First-principles data

Ge$_2$AsTe$_3$ [Immm]
functional: r²SCAN+rVV10
energy above the convex hull: 109 meV atom⁻¹
cohesive energy of the solid: 3.06 eV atom⁻¹
total DOS at the Fermi energy: 0.46 per eV per atom
band-structure Sommerfeld coefficient γ$_{band}$: 6.54 mJ/(mol K²)
ρ: 6.52 g cm⁻³
DFT+SOC formation energy: 0.065 eV atom⁻¹

Mn-Co compound MnCo$_2$ [Cmmm]
functional: r²SCAN
energy above the convex hull: 0.0 meV atom⁻¹
cohesive energy of the solid: 4.38 eV atom⁻¹
total DOS at the Fermi energy: 0.24 per eV per atom
band-structure Sommerfeld coefficient γ$_{band}$: 1.71 mJ/(mol K²)
ρ: 8.22 g cm⁻³

CaPtZn2 [Cmcm]
functional: r²SCAN
energy above the convex hull: 26 meV atom⁻¹
cohesive energy of the solid: 3.33 eV atom⁻¹
total DOS at the Fermi energy: 0.50 per eV per atom
band-structure Sommerfeld coefficient γ$_{band}$: 4.68 mJ/(mol K²)
ρ: 8.05 g cm⁻³
DFT+SOC formation energy: -0.637 eV atom⁻¹

Ca-Au-Zn compound Ca$_2$Au$_9$Zn$_3$ [C222]
functional: r²SCAN
energy above the convex hull: 7 meV atom⁻¹
cohesive energy of the solid: 3.29 eV atom⁻¹
total DOS at the Fermi energy: 0.27 per eV per atom
band-structure Sommerfeld coefficient γ$_{band}$: 8.8 mJ/(mol K²)
ρ: 13.07 g cm⁻³
DFT+SOC formation energy: -0.485 eV atom⁻¹

Hf-Zr-In compound HfZr$_6$In [P4/mmm]
functional: r²SCAN
energy above the convex hull: 50 meV atom⁻¹
cohesive energy of the solid: 5.47 eV atom⁻¹
total DOS at the Fermi energy: 1.19 per eV per atom
band-structure Sommerfeld coefficient γ$_{band}$: 22.56 mJ/(mol K²)
ρ: 7.64 g cm⁻³
DFT+SOC formation energy: -0.113 eV atom⁻¹

Y-Ni-Ag compound YNiAg [Cmcm]
functional: r²SCAN
energy above the convex hull: 1 meV atom⁻¹
cohesive energy of the solid: 4.22 eV atom⁻¹
total DOS at the Fermi energy: 0.67 per eV per atom
band-structure Sommerfeld coefficient γ$_{band}$: 4.74 mJ/(mol K²)
ρ: 7.44 g cm⁻³

K$_3$TmOs$_2$O$_9$ (potassium thulium osmium oxide) [P$\bar{3}$m1]
functional: r²SCAN
energy above the convex hull: 0.0 meV atom⁻¹
total DOS at the Fermi energy: 0.27 per eV per atom
band-structure Sommerfeld coefficient γ$_{band}$: 9.4 mJ/(mol K²)
ρ: 7.00 g cm⁻³
net magnetic moment excluding 4f moments: 0.00 μB per formula unit
DFT+SOC formation energy: -1.939 eV atom⁻¹

TiNbSnC [P63mc]
functional: r²SCAN
energy above the convex hull: 0.0 meV atom⁻¹
cohesive energy of the solid: 6.14 eV atom⁻¹
total DOS at the Fermi energy: 0.60 per eV per atom
band-structure Sommerfeld coefficient γ$_{band}$: 5.64 mJ/(mol K²)
ρ: 7.38 g cm⁻³
DFT+SOC formation energy: -0.646 eV atom⁻¹

PrB4 [P4/mbm]
functional: r²SCAN
energy above the convex hull: 0.0 meV atom⁻¹
total DOS at the Fermi energy: 0.09 per eV per atom
band-structure Sommerfeld coefficient γ$_{band}$: 1.05 mJ/(mol K²)
ρ: 5.57 g cm⁻³
observed: density = 5.66 g/cm³ (X-ray lattice parameters)

Sr-Mg-Ag compound SrMgAg [Pnma]
functional: r²SCAN
energy above the convex hull: 0.0 meV atom⁻¹
cohesive energy of the solid: 2.36 eV atom⁻¹
total DOS at the Fermi energy: 0.57 per eV per atom
band-structure Sommerfeld coefficient γ$_{band}$: 4.05 mJ/(mol K²)
ρ: 4.37 g cm⁻³

YMgNi [P-62m]
functional: r²SCAN
energy above the convex hull: 33 meV atom⁻¹
cohesive energy of the solid: 3.75 eV atom⁻¹
total DOS at the Fermi energy: 0.91 per eV per atom
band-structure Sommerfeld coefficient γ$_{band}$: 6.39 mJ/(mol K²)
ρ: 4.75 g cm⁻³

NdCo4B4 [P42/n]
functional: r²SCAN
energy above the convex hull: 0.0 meV atom⁻¹
total DOS at the Fermi energy: 0.42 per eV per atom
band-structure Sommerfeld coefficient γ$_{band}$: 8.82 mJ/(mol K²)
ρ: 7.54 g cm⁻³
net magnetic moment excluding 4f moments: 0.00 μB per formula unit

Ti$_3$CSb [Cmcm]
functional: r²SCAN
energy above the convex hull: 0.0 meV atom⁻¹
cohesive energy of the solid: 5.62 eV atom⁻¹
total DOS at the Fermi energy: 0.56 per eV per atom
band-structure Sommerfeld coefficient γ$_{band}$: 6.55 mJ/(mol K²)
ρ: 6.03 g cm⁻³
DFT+SOC formation energy: -0.775 eV atom⁻¹

Yb2Pd6In13 [C2/m]
functional: r²SCAN
energy above the convex hull: 10 meV atom⁻¹
cohesive energy of the solid: 3.41 eV atom⁻¹
total DOS at the Fermi energy: 0.34 per eV per atom
band-structure Sommerfeld coefficient γ$_{band}$: 17.0 mJ/(mol K²)
ρ: 9.40 g cm⁻³
DFT+SOC formation energy: -0.560 eV atom⁻¹

Y-Cu-Au compound Y$_3$CuAu$_2$ [P$\bar{3}$m1]
functional: r²SCAN
energy above the convex hull: 34 meV atom⁻¹
cohesive energy of the solid: 4.54 eV atom⁻¹
total DOS at the Fermi energy: 0.50 per eV per atom
band-structure Sommerfeld coefficient γ$_{band}$: 7.02 mJ/(mol K²)
ρ: 8.95 g cm⁻³
DFT+SOC formation energy: -0.707 eV atom⁻¹

Rb$_3$Ac$_2$PaTe$_6$ (rubidium actinium protactinium telluride) [C2/m]
functional: r²SCAN+rVV10
energy above the convex hull: 26 meV atom⁻¹
cohesive energy of the solid: 4.20 eV atom⁻¹
total DOS at the Fermi energy: 0.47 per eV per atom
band-structure Sommerfeld coefficient γ$_{band}$: 13.2 mJ/(mol K²)
ρ: 5.70 g cm⁻³
DFT+SOC formation energy: -1.521 eV atom⁻¹

La$_2$SbO [P4/nmm]
functional: r²SCAN+rVV10
energy above the convex hull: 7 meV atom⁻¹
cohesive energy of the solid: 5.89 eV atom⁻¹
total DOS at the Fermi energy: 0.53 per eV per atom
band-structure Sommerfeld coefficient γ$_{band}$: 4.96 mJ/(mol K²)
ρ: 6.72 g cm⁻³
DFT+SOC formation energy: -2.366 eV atom⁻¹

Ba3ZrRu2O9 [P63/mmc]
functional: r²SCAN
energy above the convex hull: 6 meV atom⁻¹
cohesive energy of the solid: 5.90 eV atom⁻¹
total DOS at the Fermi energy: 0.28 per eV per atom
band-structure Sommerfeld coefficient γ$_{band}$: 10.1 mJ/(mol K²)
ρ: 6.77 g cm⁻³

Ca-Y-Cu compound CaYCu$_2$ [P4/mmm]
functional: r²SCAN
energy above the convex hull: 63 meV atom⁻¹
cohesive energy of the solid: 3.62 eV atom⁻¹
total DOS at the Fermi energy: 0.72 per eV per atom
band-structure Sommerfeld coefficient γ$_{band}$: 6.76 mJ/(mol K²)
ρ: 4.92 g cm⁻³

Zr-Ti-Sn compound Zr$_2$TiSn [P4/mmm]
functional: r²SCAN
energy above the convex hull: 68 meV atom⁻¹
cohesive energy of the solid: 5.19 eV atom⁻¹
total DOS at the Fermi energy: 0.88 per eV per atom
band-structure Sommerfeld coefficient γ$_{band}$: 8.24 mJ/(mol K²)
ρ: 6.80 g cm⁻³
DFT+SOC formation energy: -0.355 eV atom⁻¹

CaY5N6 [C2/m]
functional: r²SCAN
energy above the convex hull: 52 meV atom⁻¹
cohesive energy of the solid: 6.01 eV atom⁻¹
total DOS at the Fermi energy: 0.52 per eV per atom
band-structure Sommerfeld coefficient γ$_{band}$: 14.6 mJ/(mol K²)
ρ: 5.33 g cm⁻³

K$_3$Ce$_3$MgSe$_8$ (potassium cerium magnesium selenide) [R$\bar{3}$m]
functional: r²SCAN+rVV10
energy above the convex hull: 67 meV atom⁻¹
cohesive energy of the solid: 4.38 eV atom⁻¹
total DOS at the Fermi energy: 0.94 per eV per atom
band-structure Sommerfeld coefficient γ$_{band}$: 33.0 mJ/(mol K²)
ρ: 4.28 g cm⁻³

Fe-Ni-Pt compound FeNiPt [C2]
functional: r²SCAN
energy above the convex hull: 53 meV atom⁻¹
cohesive energy of the solid: 5.22 eV atom⁻¹
total DOS at the Fermi energy: 0.62 per eV per atom
band-structure Sommerfeld coefficient γ$_{band}$: 4.38 mJ/(mol K²)
ρ: 13.38 g cm⁻³
DFT+SOC formation energy: -0.215 eV atom⁻¹

Zr-Rh-Ga compound ZrRhGa$_2$ [Cmcm]
functional: r²SCAN
energy above the convex hull: 15 meV atom⁻¹
cohesive energy of the solid: 4.99 eV atom⁻¹
total DOS at the Fermi energy: 0.43 per eV per atom
band-structure Sommerfeld coefficient γ$_{band}$: 4.04 mJ/(mol K²)
ρ: 8.43 g cm⁻³

TaFeP (tantalum iron phosphide) [Pnma]
functional: r²SCAN
energy above the convex hull: 0.0 meV atom⁻¹
cohesive energy of the solid: 6.07 eV atom⁻¹
total DOS at the Fermi energy: 0.23 per eV per atom
band-structure Sommerfeld coefficient γ$_{band}$: 1.65 mJ/(mol K²)
ρ: 11.92 g cm⁻³
DFT+SOC formation energy: -0.731 eV atom⁻¹

Ti3CoNi2 [P4/mmm]
functional: r²SCAN
energy above the convex hull: 47 meV atom⁻¹
cohesive energy of the solid: 5.04 eV atom⁻¹
total DOS at the Fermi energy: 0.86 per eV per atom
band-structure Sommerfeld coefficient γ$_{band}$: 12.18 mJ/(mol K²)
ρ: 6.61 g cm⁻³

Zr-Au compound Zr$_2$Au [C2/m]
functional: r²SCAN
energy above the convex hull: 0.0 meV atom⁻¹
cohesive energy of the solid: 5.39 eV atom⁻¹
total DOS at the Fermi energy: 0.47 per eV per atom
band-structure Sommerfeld coefficient γ$_{band}$: 3.30 mJ/(mol K²)
ρ: 9.98 g cm⁻³
DFT+SOC formation energy: -0.476 eV atom⁻¹

Mn2Pd5Pt [Pbam]
functional: r²SCAN
energy above the convex hull: 2 meV atom⁻¹
cohesive energy of the solid: 4.47 eV atom⁻¹
total DOS at the Fermi energy: 0.83 per eV per atom
band-structure Sommerfeld coefficient γ$_{band}$: 15.68 mJ/(mol K²)
ρ: 11.69 g cm⁻³
DFT+SOC formation energy: -0.382 eV atom⁻¹

Zr-Pd-Pt-Al compound Zr$_2$PdPtAl$_2$ [P$\bar{6}$m2]
functional: r²SCAN
energy above the convex hull: 89 meV atom⁻¹
cohesive energy of the solid: 5.61 eV atom⁻¹
total DOS at the Fermi energy: 0.57 per eV per atom
band-structure Sommerfeld coefficient γ$_{band}$: 8.04 mJ/(mol K²)
ρ: 8.66 g cm⁻³
DFT+SOC formation energy: -0.881 eV atom⁻¹

Zr$_2$TiPd$_4$P$_4$ (zirconium titanium palladium phosphide) [Pm]
functional: r²SCAN
energy above the convex hull: 25 meV atom⁻¹
cohesive energy of the solid: 5.19 eV atom⁻¹
total DOS at the Fermi energy: 0.12 per eV per atom
band-structure Sommerfeld coefficient γ$_{band}$: 3.2 mJ/(mol K²)
ρ: 7.22 g cm⁻³

Zr$_2$TiNi$_4$As$_4$ (zirconium titanium nickel arsenide) [Pm]
functional: r²SCAN
energy above the convex hull: 48 meV atom⁻¹
cohesive energy of the solid: 5.00 eV atom⁻¹
total DOS at the Fermi energy: 0.22 per eV per atom
band-structure Sommerfeld coefficient γ$_{band}$: 5.8 mJ/(mol K²)
ρ: 7.39 g cm⁻³

La-Co-Sn compound La$_3$Co$_3$Sn [P6$_3$/m]
functional: r²SCAN
energy above the convex hull: 146 meV atom⁻¹
cohesive energy of the solid: 4.38 eV atom⁻¹
total DOS at the Fermi energy: 0.73 per eV per atom
band-structure Sommerfeld coefficient γ$_{band}$: 11.97 mJ/(mol K²)
ρ: 6.80 g cm⁻³
DFT+SOC formation energy: -0.206 eV atom⁻¹